At the PET-OMAD-S (machine-learned potential) level, Lu1 Mg1 N1 O1 (space group P4/mmm, No. 123) shows a unit cell volume of 46.31 Å³ and a number of atoms in the cell of 4.

According to r2SCAN+SOC, Mg1 Pt3 (space group Cmmm, No. 65) has a unit cell volume (8 atoms) of 121.8 Å³.